Calculated properties

Ga<sub>3</sub>Ge<sub>2</sub>IrSc<sub>3</sub> in P-62m | r2SCAN | Bader volume averaged over Sc sites: 11.5 Å³ | Bader volume averaged over Ir sites: 24.3 Å³ | Bader volume averaged over Ga sites: 15.7 Å³ | Bader volume averaged over Ge sites: 25.0 Å³
half-Heusler AsIrTi | r2SCAN | direction-averaged hole mass m<sub>h</sub> (harmonic mean): 0.401 m_0 | shear modulus (VRH average): 70.28 GPa | Hill-averaged Young's modulus: 187.2 GPa | second-order elastic constant C<sub>11</sub>: 255.7 GPa | second-order elastic constant C<sub>12</sub>: 151.1 GPa
Mo<sub>4</sub>Nb<sub>5</sub>Ni in P4/mmm | r2SCAN | magnetic moment: 0.00 μB per atom
MgPd2ZnGa in P21/m | r2SCAN | Re(ε) at 633 nm: -8.9 | imaginary part of the dielectric function at 633 nm: 12
FeNbS<sub>5</sub> in P2<sub>1</sub>/m | r2SCAN+rVV10 | rms displacement of Fe along the a axis at 298 K: 0.117 angstrom | b-axis RMS displacement of Fe at 298 K: 0.097 angstrom | rms thermal displacement of Fe atoms parallel to c at 298 K: 0.104 angstrom | rms displacement of Nb along the a axis at 298 K: 0.086 angstrom | b-axis RMS displacement of Nb at 298 K: 0.068 angstrom | rms thermal displacement of Nb atoms parallel to c at 298 K: 0.086 angstrom
C<sub>4</sub>Dy<sub>4</sub>U in C2/m | r2SCAN (remark: 4f moments left out; the magnetic order is undecided) | maximum atomic magnetic moment μ<sub>max</sub>: 0.10 Bohr magnetons | magnetization: 0.04 T | magnitude of the spin polarisation of the Fermi-level density of states: 30 %
cubic double perovskite Ba<sub>2</sub>MgO<sub>6</sub>W | PBEsol | enthalpy of formation: -2.84 eV per atom
Ag<sub>4</sub>In<sub>3</sub> in I4/mmm | r2SCAN | cell volume per atom: 20.0 Å³ per atom
As<sub>2</sub>Cu<sub>3</sub>O<sub>8</sub> in P-1 | r2SCAN | splitting between the top valence band and the next same-spin band: 0.12 eV
ABW-type AlCsO<sub>4</sub>Si | r2SCAN | second-order elastic constant C<sub>44</sub>: 53.0 GPa | second-order elastic constant C<sub>55</sub>: 20.8 GPa | second-order elastic constant C<sub>66</sub>: 42.0 GPa
Pt2Zn13 in P-1 | r2SCAN | mean Bader effective charge Q<sub>B</sub> of Pt: -1.10 e | mean Bader effective charge Q<sub>B</sub> of Zn: 0.17 e
RbP3 in I4/mcm | r2SCAN | enthalpy of formation: 0.00 eV per atom
MoTe<sub>6</sub>W<sub>2</sub> in P-6m2 | r2SCAN+rVV10 and r2SCAN | frequency of the strongest IR mode: 238 cm-1 | highest infrared intensity among the vibrational modes: 273 km/mol | sum of IR intensities: 535 km/mol | highest polar LO phonon frequency: 293 cm-1
AgCr<sub>3</sub>O<sub>8</sub> in C2/m, at 300 K | r2SCAN+U | median group velocity of heat-carrying phonons along the direction of highest thermal conductivity: 2.0 km s⁻¹ | median lifetime of heat-carrying phonons along the direction of highest thermal conductivity: 2.2 ps
K2Zn(H2P2O7)2·2H2O in P-1, O vacancy, site 2i at 0.05 0.21 0.77, in the growth that favours it most | r2SCAN with HSE06 band edges (remark: further charges may be stable) | formation energy in the +2 charge state with the Fermi level at the valence band maximum: -3.89 eV | formation energy in the 0 charge state with the Fermi level at the valence band maximum: 1.68 eV
Cs<sub>2</sub>O<sub>8</sub>S<sub>2</sub> in P2<sub>1</sub>/c, mobile holes (h⁺) | r2SCAN with spin–orbit coupling (remark: The holes are so heavy that they may hop rather than move in bands, which the calculation assumes) | Seebeck coefficient α for a doping density of 1e+18/cm³ at 600 K: 863 μV/K | Seebeck coefficient α for a doping density of 1e+19/cm³ at 600 K: 664 μV/K | Seebeck coefficient α for a doping density of 1e+20/cm³ at 600 K: 466 μV/K | Seebeck coefficient α for a doping density of 1e+21/cm³ at 600 K: 269 μV/K
RbCr3O8 in C2/m, at 300 K | r2SCAN+U | heat capacity at constant volume (C<sub>v</sub>): 1.92 MJ/(m³ K) | cubic force at classical thermal amplitudes (% of harmonic): 14
Ti2MnRh2NiGa2 in P-4m2 | PET-OMat-S (machine-learned potential) | enthalpy of formation: -0.65 eV per atom
Br<sub>8</sub>H<sub>2</sub>NpTl in P-1 | r2SCAN+rVV10 | electron occupation of the 1s subshell per hydrogen atom: 0.5 | occupied H 1s band centre relative to the VBM: -5.08 eV | electron occupation of the 4p subshell per bromine atom: 5.2 | occupied Br 4p band centre relative to the VBM: -1.66 eV
B-Nb2O5 in C2/c, F on O's site, site 8f at 0.11 0.45 0.97 | DD-RSH-CAM (remark: further charges may be stable) | charge-state transition level (+/0) referenced to the VBM: 4.09 eV | donor ionization energy (+/0): 0.81 eV
AlMgSc<sub>6</sub> in P4/mmm | r2SCAN | density of electronic states at ε<sub>F</sub>: 1.00 per eV per atom
BaGa2O4 in P63, (10-10) surface | r2SCAN | surface energy per unit area: 1.35 J/m2
CoPO4 in Pca21 | r2SCAN+U | effective density of states in the valence band at 300 K: 1.6e+21 cm^-3 | splitting between the top valence band and the next same-spin band: 0.00 eV | absolute VBM↑–VBM↓ separation: 0.02 eV
Al<sub>2</sub>La in Imma | r2SCAN | mean Bader effective charge Q<sub>B</sub> of La: 1.18 e | mean Bader effective charge Q<sub>B</sub> of Al: -0.59 e
Rb3NiO2 in P42/mnm, spins ferromagnetic | PBEsol | magnetic moment: 0.17 μB per atom
Ga<sub>2</sub>MgSc<sub>2</sub> in P4/mbm | r2SCAN | enthalpy of formation: -0.57 eV per atom
GaSiTe in C2/m | rVV10 | highest zone-center phonon frequency of the computed cell: 434.9 cm-1
AgAu<sub>3</sub>Ca<sub>4</sub> in I4/mmm | r2SCAN | Bader volume averaged over Ca sites: 14.0 Å³ | Bader volume averaged over Ag sites: 30.9 Å³ | Bader volume averaged over Au sites: 34.3 Å³
Br<sub>2</sub>I<sub>4</sub>Sn<sub>3</sub> in P-3m1 | evGW0@PBEsol | calculated E<sub>g</sub> (direct): 2.693 eV
La<sub>6</sub>PtSn<sub>2</sub> in P-62m | r2SCAN | La-5d N(E<sub>F</sub>) per eV per La atom: 0.97 | La-4f N(E<sub>F</sub>) per eV per La atom: 0.097 | Pt-5d N(E<sub>F</sub>) per eV per Pt atom: 0.14 | Sn-5s N(E<sub>F</sub>) per eV per Sn atom: 0.018 | Sn-5p N(E<sub>F</sub>) per eV per Sn atom: 0.28
AlAu<sub>2</sub> in C2/m | r2SCAN (remark: without LO-TO splitting) | highest optical phonon frequency at Γ: 301 cm-1
O<sub>7</sub>W<sub>2</sub>Y<sub>2</sub> in C2/m | r2SCAN+U (remark: the magnetic order is undecided) | maximum atomic magnetic moment μ<sub>max</sub>: 1.46 Bohr magnetons | magnetization: 0.00 T | energy of the lowest non-ferromagnetic order relative to the ferromagnetic state: -7 meV per magnetic atom